Calculated properties

When monoclinic Li2BaP2O7 (space group No. 15) is calculated with r2SCAN meta-GGA, the electron mass 8° off the a-axis is 0.51 m_e, the electron m* (∥ b) is 0.54 m_e and the me* at 8° from the ab-plane normal is 0.57 m_e.
When hexagonal strontium aluminum phosphide (SrAl2P2) (space group No. 194) is calculated with r2SCAN meta-GGA, the enthalpy of formation is -0.86 eV atom⁻¹.
When MgAg6Zn5 (space group Cmmm) is calculated with r2SCAN meta-GGA, the D(EF) is 0.23 per eV per atom.
When the strontium-yttrium pair (SrHf–YHf) in hafnium zirconium oxide (HfZrO4) (space group No. 7) (an ordered alloy) is calculated with HSE06 hybrid DFT, the pair binding energy (positive = bound) for Fermi level in the middle of the gap is -0.36 eV, the pair binding energy (positive = bound) for Fermi level at the conduction band minimum is -0.36 eV and the pair binding energy (positive = bound) for neutral pair from neutral constituents is 0.44 eV.